Simulation summary

* film of TiN 2 nm thick with chlorine segregated at its Σ5(210) grain boundaries: PBE with saddles base-10 logarithm of the lifetime in hours 19.8, energy of solution of a Cu atom 1.90 eV